[r2SCAN+rVV10] monoclinic ordered Y2SbTe0.5Se0.5 (space group P2/m): energy above hull (E_hull) = 26 meV atom⁻¹, cohesion energy = 5.14 eV per atom, electronic DOS g(EF) = 0.38 per eV per atom, band-structure Sommerfeld coefficient γ_band = 3.56 mJ/(mol K²), mass density = 5.98 g/cc, ΔHf (incl. SOC) = -1.613 eV per atom